Simulation summary

CoPtIr2Ge2Si6 in Pm, No. 6, -1% (001) biaxial strain | HSE06 | volume per atom: 15.0 Å^3/atom
Sr2PO3N in Pnma, No. 62, nitrogen vacancy | r2SCAN with HSE06 band edges | (+/2+) level relative to the valence band maximum: 0.43 eV | (+/2+) level's depth below the conduction band minimum: 4.82 eV | (0/+) level relative to the valence band maximum: 4.09 eV | (0/+) level's depth below the conduction band minimum: 1.16 eV
Cs2NpF7 in C2/c, No. 15 | r2SCAN+U | theoretical E_gap: 1.65 eV
Na2UB2O7 in C2/c, No. 15 | r²SCAN | spacing of the two lowest CBs: 0.00 eV | effective mass of a hole (m*h): 1.9 m_0 | density of states effective mass of holes: 2.1 m_0 | effective density of states at the valence band edge at 300 K: 7.8e+19 per cm³ | energy spacing of the two uppermost valence bands: 0.12 eV
BaMnP2S8 in P-3 | r²SCAN | net magnetization: 0.25 μB per atom
film of P43212 SiO2(101) on C2/c ZrMo2O8(001) | r2SCAN+rVV10 with HSE06 band edges | valence band offset of SiO2 with respect to ZrMo2O8: -0.06 eV | conduction band offset of SiO2 with respect to ZrMo2O8: 3.20 eV
CaMgIn2Cl6 in R-3 | r2SCAN+rVV10 | Vzz(Ca): 0.95 ×10²¹ V/m² | ηQ(Ca): 0.00 | absolute value of the nuclear quadrupole coupling constant of calcium: 0.941 MHz | highest Ca NQR frequency: 0.202 MHz | Vzz(Mg): 0.048 ×10²¹ V/m² | ηQ(Mg): 0.00
Y2Pt4Zn3Ga in P-4m2, No. 115 | r²SCAN | volume per atom: 18.1 Å^3/atom
B2 CoAl, under biaxial strain of +3% in the (111) plane, other dimensions fixed | AM05 | lowest optical phonon frequency at Γ (imaginary shown as negative): 297.3 cm^-1
Ba4Au2BiP in Pmmm, No. 47 | GGA-PBEsol | elastic stiffness constant C44: 19.43 GPa | Hill-averaged Poisson ratio: 0.268 | speed of sound (longitudinal, polycrystalline): 2.948 km s⁻¹ | transverse sound velocity vt of the polycrystalline aggregate: 1.660 km s⁻¹ | Debye temperature ΘD from the average sound velocity: 174.2 K
Cs3Au2I in P4/mmm, No. 123 | WC | theoretical E_gap: 1.63 eV
Ni3CuC in Pm-3m | r²SCAN | NN Ni–C separation: 1.86 angstrom | NN Ni–Cu separation: 2.62 angstrom
CrVSe4 in P-6m2, No. 187 | r2SCAN+rVV10 | V magnetic moment: 1.04 Bohr magnetons
Ca2CdAs2 in Cmc21, No. 36 | r2SCAN+rVV10 | Vzz(Cd): 5.49 ×10²¹ V/m² | ηQ(Cd): 0.54
Na5OsO6 in C2/m | r²SCAN | average spin moment per Os atom including induced moments: 1 Bohr magnetons
La21Mn8C12Bi7 in Fm-3m | r²SCAN | occupied C 2p band center relative to the Fermi level: -2.72 eV | Bi 6s PDOS per atom integrated over occupied states: 1.6 | occupied Bi 6s band center relative to the Fermi level: -10.75 eV | Bi 6p PDOS per atom integrated over occupied states: 3.8 | occupied Bi 6p band center relative to the Fermi level: -2.22 eV